DFT results

r2SCAN meta-GGA gives AgYCaSe2S (space group Cmcm, No. 63) a me* of 0.76 m_e.
r2SCAN+rVV10 gives C11H10N2O4 (space group P-1) a me* of 4.60 m_e.
r2SCAN+rVV10 predicts that C6H4CsNO3 (space group P2_1/c, No. 14) has a me* of 6.30 m_e.
optB88-vdW gives α-tungsten trioxide (space group P4/ncc, No. 130) (+3.6% uniaxial strain along [100], other dimensions held) a me* of 0.23 m_e. As measured, unstrained WO3 (P21/c) has an electron mass of 0.9 m_e (298 K, approximate value).
DFT-LDA predicts that K2PbHgCl6 (space group R3) has a me* of 0.47 m_e.
WC gives BiIn2Ni4Ti4Sb (space group I-4, No. 82) (remark: doubtful) a me* of 0.76 m_e.
r2SCAN+rVV10 gives C16H13ClO2 (space group P21) a me* of 7.60 m_e.
r2SCAN+rVV10 gives Sn2Hg3Ag4Se9 (space group P1, No. 1) a me* of 0.16 m_e.
HSE06+D3 gives CO2 (space group Pa-3) (at 4 GPa) a me* of 0.74 m_e.
r2SCAN+U+rVV10 predicts that InMnRbCl4 (space group P2_1/m, No. 11) has a me* of 1.30 m_e.
r2SCAN meta-GGA predicts that KSr2GaO4 (space group Cmcm) has a me* of 0.44 m_e.
r2SCAN meta-GGA predicts that PaSrS3 (space group Pnma, No. 62) has a me* of 12.00 m_e.
r2SCAN+rVV10 gives PaAuCsS3 (space group Cmcm, No. 63) a me* of 7.80 m_e.
r2SCAN+rVV10 predicts that IrTe6Cl3 (space group R-3c) has a me* of 0.66 m_e.
HLE16 gives SnCdCu2SeS3 (space group P1, No. 1) a me* of 0.21 m_e.
r2SCAN+rVV10 gives Ho2NdLi3Te6 (space group C2/m, No. 12) a me* of 0.39 m_e.
r2SCAN meta-GGA predicts that CuScOSe (space group P4/nmm) has a me* of 1.40 m_e.
DFT-LDA predicts that SnZnNa2S4 (space group I-42m, No. 121) has a me* of 0.23 m_e.
r2SCAN+rVV10 gives C24H32N6O2S4 (space group P-1, No. 2) a me* of 4.70 m_e.
r2SCAN+U predicts that FeMgF4 (space group C2/c, No. 15) has a me* of 1.70 m_e.
r2SCAN meta-GGA gives BiLi5O5 (space group C2/m, No. 12) a me* of 0.60 m_e.
r2SCAN+D3(BJ) predicts that GeSbS3 (space group R-3, No. 148) has a me* of 0.22 m_e.
WC predicts that Ba2SeH2 (space group P-3m1, No. 164) has a me* of 0.64 m_e.
r2SCAN+D3(BJ) predicts that C12H12P2S2 (space group P-1) (at 3 GPa) has a me* of 1.25 m_e.
r2SCAN+rVV10 gives GdPSeS3 (space group P-1) a me* of 1.20 m_e.
r2SCAN meta-GGA predicts that Ta3PuCs2O12 (space group R-3m, No. 166) has a me* of 2.00 m_e.
r2SCAN meta-GGA predicts that RaH2F4 (space group Fddd, No. 70) has a me* of 0.52 m_e.
DFT (PBEsol) gives VTaCaO6 (space group Cm, No. 8) (remark: doubtful) a me* of 2.72 m_e.
EV93 predicts that WLiAgO4 (space group C2, No. 5) (C2 order) has a me* of 3.28 m_e.
r2SCAN+rVV10 gives URb2Te2Se (space group C2/m, No. 12) a me* of 9.60 m_e.
r2SCAN meta-GGA predicts that SrCl2F8 (space group I422, No. 97) has a me* of 1.90 m_e.
r2SCAN+rVV10 predicts that CuRb2Br3 (space group Pnma, No. 62) has a me* of 0.36 m_e.